Computed values

According to r²SCAN, Zr5Al3N (space group P6_3/mcm, hexagonal) has a ρλ figure of merit along the worst transport axis of 42.4 ×10⁻¹⁶ Ω m². According to r²SCAN, NaCu3VS4 (space group P-43m, cubic) has a shortest V–S distance of 2.21 Å, a shortest Cu–S distance of 2.36 Å and a shortest Na–S distance of 2.63 Å.